formula & functional & remark & result \\
\hline
cubic LaPt₂(111) on an ε-ZnO₂H₂(010) substrate & r2SCAN+rVV10 & this method failed a lab check: work of separation & work of interfacial separation 2.21 J/m² \\
orthorhombic calcium sulfate (010) on a tetragonal RuIn₃(001) substrate & r2SCAN+rVV10 & - & work of interfacial separation 0.37 J/m²; shortest interatomic distance across the interface 2.55 Å; interfacial dipole -0.20 eV \\
cubic lanthanum monotelluride (100) on a tetragonal K₂MgH₄(001) substrate & r2SCAN+rVV10 & this method failed a lab check: work of separation & work of interfacial separation 0.29 J/m² \\
post-perovskite CaPtO₃(110) on a tetragonal hafnium oxide (100) substrate & r2SCAN+rVV10 & - & work of interfacial separation 2.55 J/m²; shortest interatomic distance across the interface 2.03 Å; interfacial dipole 0.622 eV \\
hexagonal carbon(0001) on a cubic rubidium sulfide (110) substrate, coincidence cell 3 & r2SCAN+rVV10 & this method failed a lab check: work of separation & work of interfacial separation 0.272 J/m² \\
orthorhombic barium zinc oxysulfide (011) on a rhombohedral KDyS₂(0001) substrate & r2SCAN+rVV10 & - & work of interfacial separation 0.81 J/m²; shortest interatomic distance across the interface 2.59 Å; interfacial dipole 2.05 eV \\
silica(110) [I4̄2d] on a monoclinic tantalum oxynitride (100) substrate & r2SCAN+rVV10 & - & work of interfacial separation 2.93 J/m²; shortest interatomic distance across the interface 1.65 Å; interfacial dipole 1.30 eV \\
fcc silver(110) on a monoclinic Pt₅Se₄(001) substrate & r2SCAN+rVV10 & - & work of interfacial separation 1.46 J/m²; shortest interatomic distance across the interface 2.60 Å; contact potential difference (CPD) -1.19 eV \\
δ-NbN(100) on a monoclinic boron carbide (010) substrate & r2SCAN+rVV10 & this method failed a lab check: work of separation & work of interfacial separation 2.47 J/m² \\
tetragonal AlInP₂(112) [zincblende (110)] on a columbite calcium metaniobate (100) substrate & r2SCAN+rVV10 & - & work of interfacial separation 0.74 J/m²; shortest interatomic distance across the interface 1.81 Å; interfacial dipole 3.27 eV \\
hexagonal cobalt(0001) on an orthorhombic bismuth trifluoride (100) substrate & r2SCAN+rVV10 & this method failed a lab check: work of separation & work of interfacial separation 0.828 J/m² \\
hexagonal BaAg₅(0001) on an orthorhombic strontium carbonate (001) substrate & r2SCAN+rVV10 & this method failed a lab check: work of separation & work of interfacial separation 0.85 J/m² \\
tetragonal MnGa(001) on a fluorite calcium fluoride (111) substrate & r2SCAN+rVV10 & this method failed a lab check: work of separation & work of interfacial separation 0.46 J/m² \\
Fm-3m HgF2(110) on I-42d CuGaSe2(110) & r2SCAN+rVV10 & - & work of interfacial separation 1.44 J/m²; shortest interatomic distance across the interface 1.83 Å \\
palmierite-type strontium orthovanadate (011̄2) on a monoclinic dicopper tin trisulfide (010) substrate & r2SCAN+rVV10 & - & work of interfacial separation 0.97 J/m²; shortest interatomic distance across the interface 2.07 Å; interfacial dipole -1.98 eV \\
Fm-3m LaSe(100) on F-43m YPtSb(100) & r2SCAN+rVV10 & this method failed a lab check: work of separation & work of interfacial separation 1.06 J/m² \\
hexagonal niobium nitride (101̄0) on a L12 trinickel silicide (110) substrate & r2SCAN+rVV10 & - & work of interfacial separation 3.32 J/m²; shortest interatomic distance across the interface 1.89 Å; contact potential difference (CPD) 1.10 eV \\
orthorhombic lead bromide (001) on a monoclinic ditellurium pentoxide (100) substrate & r2SCAN+rVV10 & - & work of interfacial separation 0.498 J/m²; shortest interatomic distance across the interface 2.63 Å; interfacial dipole -0.624 eV \\
Pm-3m NiAl(111) on Pnma Sr2Si(100) & r2SCAN+rVV10 & this method failed a lab check: work of separation & work of interfacial separation 1.90 J/m² \\
Fm-3m MgO(100) on I4/mmm Ba2SnO4(001) & r2SCAN+rVV10 & - & work of interfacial separation 0.759 J/m²; shortest interatomic distance across the interface 2.16 Å; interfacial dipole 1.74 eV \\
orthorhombic nickel monosilicide (111) on a cubic hafnium oxide (111) substrate & r2SCAN+rVV10 & this method failed a lab check: work of separation & work of interfacial separation 1.26 J/m² \\
Im-3m Li(110) on Fm-3m Cu(111) & r2SCAN+rVV10 & - & work of interfacial separation 2.02 J/m²; shortest interatomic distance across the interface 2.39 Å; contact potential difference (CPD) -1.71 eV \\
P63/mmc TaS2(0001) on Pm-3m YAg(111) & r2SCAN+rVV10 & - & work of interfacial separation 2.46 J/m²; shortest interatomic distance across the interface 2.57 Å; contact potential difference (CPD) 3.48 eV \\
P6/mmm NdGa2(10-11) on F-43m NbFeSb(110) & r2SCAN+rVV10 & this method failed a lab check: work of separation & work of interfacial separation 2.76 J/m² \\
Pca21 ZrO2(110) on R-3m KHoS2(10-14) & r2SCAN+rVV10 & - & work of interfacial separation 1.16 J/m²; shortest interatomic distance across the interface 2.11 Å; interfacial dipole 0.56 eV \\
rhombohedral thallium(I) oxide (0001) on a rhombohedral RbHoS₂(0001) substrate & r2SCAN+rVV10 & - & work of interfacial separation 0.225 J/m²; shortest interatomic distance across the interface 3.61 Å; interfacial dipole 2.12 eV \\
R-3 MgTiO3(01-12) on Cmc21 Si2N2O(110) & r2SCAN+rVV10 & - & work of interfacial separation 3.05 J/m²; shortest interatomic distance across the interface 1.65 Å; interfacial dipole -1.12 eV \\
cubic barium oxide (100) on a rhombohedral Ba₂NF(101̄4) substrate & r2SCAN+rVV10 & - & work of interfacial separation 0.991 J/m²; shortest interatomic distance across the interface 2.70 Å; interfacial dipole -0.167 eV \\
tetragonal InGaP₂(100) [zincblende (110)] on an orthorhombic calcium zirconate (001) substrate & r2SCAN+rVV10 & - & work of interfacial separation 1.35 J/m²; shortest interatomic distance across the interface 1.90 Å; interfacial dipole 1.68 eV \\
Fm-3m Ca(100) on Fm-3m NbN(100) & r2SCAN+rVV10 & - & work of interfacial separation 1.28 J/m²; shortest interatomic distance across the interface 2.39 Å; contact potential difference (CPD) -0.40 eV \\
rhombohedral Bi₂GeTe₄(0001) on a cubic indium phosphide (111)B substrate & r2SCAN+rVV10 & - & work of interfacial separation 0.43 J/m²; shortest interatomic distance across the interface 3.16 Å \\
orthorhombic strontium bismuth tantalate (100) on a cubic iridium triphosphide (100) substrate & r2SCAN+rVV10 & - & work of interfacial separation 1.50 J/m²; shortest interatomic distance across the interface 1.59 Å; interfacial dipole 0.394 eV \\